When monolayer arsenene on RuO2(110) is calculated with r2SCAN+rVV10, the ideal work of separation (unrelaxed) is 1.482 J/m2, the interfacial separation d_int is 1.444 Å, the WF of the contact is 5.472 eV and the vacuum level with the sheet relative to that without it is -1.202 eV.
When the Ru(11-20)–1L SnS2 interface is calculated with r2SCAN+rVV10 (remark: the sheet didn't stay whole), the ideal work of separation (unrelaxed) is 7.058 J/m2, the interfacial separation d_int is 1.24 Å, the WF of the contact is 4.445 eV and the vacuum level with the sheet relative to that without it is 1.206 eV.